First-principles data

At the HSE06 with r2SCAN's spin-orbit shift level, a bilayer with PtTeSe on top of ZrSSe shows a theoretical band gap of ZrSSe of 1.38 eV and a theoretical band gap of PtTeSe of 1.13 eV.